Computed values

When LaSr₂Ba₃Te₆ (C2/m) is calculated with r2SCAN+rVV10 (remark: metallic, and in good metals electrons carry most of the heat), the bulk over shear modulus is 1.75, the longitudinal sound speed is 3.56 km/s, the transverse sound speed is 2.03 km/s, the mean sound speed is 2.25 km/s, the Debye temperature is 198 K and the minimum lattice thermal conductivity is 0.37 W/(m K).
When CaCrO4 (I41/amd) is calculated with r2SCAN meta-GGA, the magnetic moment is 0.00 μB/atom.
When AlTiSi (Cmcm) is calculated with PBEsol+DMFT at 600 K with a fixed double counting, the magnetic ions' share of the states at the poorer edge of the gap by DMFT, taken as 0 if there is no gap or a wide band sets it is 0.00 %.
We ran r2SCAN meta-GGA on KGaTe2 (I-42d) and found that its formation energy is -0.81 eV/atom.
When Lu5As2O10Cl (C2/m) is calculated with r2SCAN meta-GGA, the electron mass (at 5° from the normal to the ab plane) is 1.1 m_e, the electron mass (along b) is 1.4 m_e and the electron mass (at 5° from a) is 5.9 m_e.
When Mn₂La₂O₃Se₂ (I4/mmm) is calculated with r2SCAN meta-GGA, the electrons per atom (filled shells, La 5d) is 1.2, the band centre from the valence band top (filled shells, La 5d) is -3.95 eV, the electrons per atom (filled shells, La 4f) is 0.2, the band centre from the valence band top (filled shells, La 4f) is -3.10 eV, the electrons per atom (filled shells, Mn 3d) is 5.3 and the band centre from the valence band top (filled shells, Mn 3d) is -3.15 eV.
We ran HSE06 hybrid DFT on La4Bi2AsP (P2/m) and found that its theoretical band gap with spin-orbit coupling is 0.00 eV.
When NiNbTi (Ima2) is calculated with DFT (PBEsol), the bulk modulus is 181 GPa.
When Zr₃N (P6₃22) is calculated with r2SCAN+SOC, the formation energy is -1.05 eV/atom.
When Cs2ScInTe4 (Fddd) is calculated with r2SCAN+rVV10, the field gradient Vzz (Te) is 35.8 ×10²¹ V/m² and the field gradient's asymmetry (Te) is 0.05.
We ran r2SCAN+D3(BJ) on a vanadium substitutional on W in GaWSrO₅ (C2/c) (1 in 4) (remark: doubtful: it includes the strain energy of another functional's geometry) and found that its substitution energy is -2.78 eV.
We ran r2SCAN meta-GGA on Sr2IrGe (Amm2) and found that its unscreened plasma energy of free electrons is 3.45 eV, its least unscreened plasma energy over polarisations is 1.66 eV, its lowest plasmon is 6.98 eV, its plasmonic quality −ε1/ε2 at 633 nm is 0.19 and its sunlight absorbed by an opaque piece is 51 %.
When BaCaTa2O6 (P4/mmm) (on the lattice of BaSrTa2O6) is calculated with optB86b-vdW, the density of states within about 0.2 eV of the Fermi level is 0.249 states/eV per atom.
When a neutral Se vacancy (site 3 of 3) in SnTiS₂Se₂ (Cm) (36-atom cell) is calculated with HSE06 hybrid DFT (remark: doubtful: the run may have ended in a false, metastable or unconverged electronic or spin state), the density of states within about 0.4 eV of the Fermi level is 0.233 states/eV per atom.
When Al₄Pt₃MgCa₂ (P-4m2) is calculated with r2SCAN meta-GGA, the resistivity times mean free path along worst axis is 31.0 ×10⁻¹⁶ Ω m².
When Ti₂Sr₃O₆(103) (I4/mmm) is calculated with r2SCAN meta-GGA, the surface energy is 1.06 J/m2.